Simulation summary

| crystal | symmetry | system | functional | remark | result |
|---|---|---|---|---|---|
| C12H8MnN6O5 | P-1 | - | r²SCAN+rVV10 | - | stiffness coefficient c11 87.1 GPa; stiffness coefficient c12 21.4 GPa; stiffness coefficient c13 35.8 GPa; stiffness coefficient c22 42.3 GPa; stiffness coefficient c23 29.5 GPa; stiffness coefficient c33 59.5 GPa |
| amorphous Te0.4Se0.37Ge0.23 | - | - | r²SCAN+rVV10 | a learned potential made the glass | vibrational specific heat (harmonic, T = 500 K) 0.253 J g⁻¹ K⁻¹; vibrational specific heat (harmonic, T = 600 K) 0.254 J g⁻¹ K⁻¹ |
| Rh2O3(II)-type Fe2O3 | Pbcn | Zn substituting for Fe, 1 in 16 | BEEF-vdW | doubtful: the moment doesn't fit the electron count, so bands are partly filled on this k-mesh | calculated E_LUMO − E_HOMO 0.000 eV |
| Co3InSnS2 | R-3m | holes | r²SCAN + SOC | The undoped crystal's own electrons and holes change the coefficient by 10 μV/K or more up to 10¹⁹ per cm³ at 300 K, up to 10²⁰ at 600 K and up to 10²¹ at 900 K, and the second set's often at heavier doping and lower temperature too. Those values hang on the gap, and on giving electrons and holes the same relaxation time. r2SCAN usually makes a gap too narrow. HSE06 gives these bands a gap of 0.62 eV | Seebeck coefficient (1e+18 cm⁻³ doping, 900 K) 34 μV/K; Seebeck coefficient (1e+19 cm⁻³ doping, 900 K) 38 μV/K; Seebeck coefficient (1e+20 cm⁻³ doping, 900 K) 75 μV/K; Seebeck coefficient (1e+21 cm⁻³ doping, 900 K) 140 μV/K |
| Mo2Ir3B5 (molybdenum iridium boride) | Imm2 | (031) slab, top layer half a layer of B, then Mo and, on the other side, top layer half a layer of B, then Ir | r²SCAN | - | average surface formation energy 3.21 J/m^2; mean tensile surface stress τ (in-plane average) 2.5 N/m |
| AuMg/HfO2 interface | - | - | r²SCAN | a learned potential made the glass; this method failed a lab check: effective work function on HfO₂ | eWF 3.56 eV |
| Fe2Ir | Cmcm | - | r²SCAN+DMFT at 600 K with a fixed double counting | - | magnetic-ion PDOS normalized to the total DOS at the poorer DMFT gap edge (0 when the gap is absent or determined by a wide band) 0.00 %; mean long-time local moment on iron in dynamical mean-field theory 2.28 μB |
| Ba5Rh3 intermetallic | P6_3/mcm | - | r²SCAN | - | V/N 32.1 Å³ per atom |